First-principles data

Q: What does DFT (r2SCAN) give for Cd$_{4}$Os$_{7}$Pr$_{23}$ in #186?
A: The conventional cell volume (Z = 2) is 1995 Å³.

Task: estimate the DFT (r2SCAN) result for N$_{10}$PbSi$_{7}$ in #7.
Answer: unit cell volume 428.8 Å³, number of formula units Z 2 and volume per atom 11.91 Å³

Q: What does PET-OMat-S (machine-learned potential) give for CSi$_{7}$ in #215?
A: The unit cell volume (8 atoms) is 140.2 Å³.

Q: What does DFT (r2SCAN) give for CdHgO$_{2}$ in #8?
A: The cell volume is 633.2 Å³ and the number of formula units Z is 10.

Task: estimate the hybrid DFT (HSE06) result for Co$_{2}$Ni$_{2}$Pt$_{5}$Ru in #10 (remark: doubtful).
Answer: unit cell volume 141.0 Å³ and number of formula units Z 1

Task: estimate the DFT (r2SCAN) result for P$_{2}$Se$_{12}$Sr$_{4}$Y$_{2}$ in #2.
Answer: cell volume 1246 Å³, number of atoms in the cell 40 and volume per atom 31.15 Å³

Q: What does TM give for GaIrSrTi in #216?
A: The volume of the unit cell is 284.5 Å³, the number of formula units Z is 4 and the volume per atom is 17.78 Å³.

Q: What does TPSS give for Al$_{5}$NbW$_{2}$ in #123?
A: The unit-cell volume (8 atoms) is 123.9 Å³.

Q: What does DFT (PBE) give for ordered CuSe$_{0.5}$Te$_{0.5}$ in #187?
A: The unit cell volume is 76.26 Å³, the number of atoms in the cell is 4 and the volume per atom is 19.07 Å³.

Q: What does PET-OMat-S (machine-learned potential) give for CHf$_{2}$MoN$_{2}$ in #156?
A: The unit cell volume is 68.54 Å³, the number of formula units Z is 1 and the volume per atom is 11.42 Å³.

Q: What does DFT (r2SCAN) give for AlGa$_{5}$PSb$_{5}$ in #156?
A: The unit-cell volume (12 atoms) is 329.9 Å³.

Q: What does DFT (r2SCAN) give for K$_{3}$NbO$_{2}$SSe in #8?
A: The volume of the unit cell is 451.7 Å³ and the number of atoms in the cell is 16.

Q: What does r2SCAN+U give for Mn2HfTaO8 in Cmmm?
A: The cell volume V is 265.0 Å³, the number of formula units Z is 2 and the volume per atom is 11.04 Å³.

Q: What does r2SCAN+rVV10 give for Cu$_{4}$Te$_{6}$Zr$_{3}$ in #12?
A: The cell volume V is 635.7 Å³ and the number of atoms in the cell is 26.

Q: What does DFT (PBEsol) give for As$_{4}$BSb$_{3}$ in #38?
A: The conventional cell volume is 364.3 Å³ and the number of formula units Z is 2.

Q: What does MACE-MPA-0 (machine-learned potential) give for ordered Mg$_{0.5}$Zn$_{0.5}$SiO$_{3}$ in #8?
A: The unit cell volume is 217.2 Å³ and the number of atoms in the cell is 20.

Task: estimate the rigid-ion Morse (force field) result for SrZn3O4 in R-3m.
Answer: unit cell volume (hexagonal axes, Z = 3) 256.5 Å³

Q: What does DFT (PBEsol) give for NbRuTa$_{2}$ in #225?
A: The conventional cell volume (Z = 4) is 260.1 Å³.

Task: estimate the PET-OMAD-S (machine-learned potential) result for Al$_{2}$LaSiSn in #156.
Answer: conventional cell volume 118.2 Å³ and number of atoms in the cell 5

Q: What does DFT (r2SCAN) give for Ba$_{2}$CrO$_{6}$Ru in #187?
A: The cell volume is 267.2 Å³ and the number of formula units Z is 2.

Task: estimate the PET-OMat-S+D3(BJ) (machine-learned potential) result for W2S3Se in P3m1.
Answer: conventional cell volume 109.1 Å³ and number of atoms in the cell 6

Q: What does DFT (PBEsol) give for Al$_{3}$Co$_{3}$Li$_{3}$Nb$_{2}$Ta in #44?
A: The unit cell volume (24 atoms) is 306.7 Å³ and the volume per atom is 12.78 Å³.

Q: What does DFT (r2SCAN) give for BTa$_{3}$ in #164?
A: The conventional cell volume is 124.6 Å³ and the number of formula units Z is 2.

Q: What does DFT (r2SCAN) give for AsCaMg$_{2}$P in #11?
A: The cell volume is 223.2 Å³ and the number of atoms in the cell is 10.